Simulation summary

r²SCAN, harmonic run on antifluorite Mg2Si finished: highest Γ phonon frequency (with NAC) = 354 cm^-1; vs lab value: zone-centre LO phonon 350 cm⁻¹ (300 K, free-carrier Drude term subtracted, dispersive Fourier reflection spectroscopy)
PBE run on monoclinic bismuth molybdenum oxide (Bi2Mo2O9) (#14) finished: highest Γ phonon frequency (with NAC) = 901 cm^-1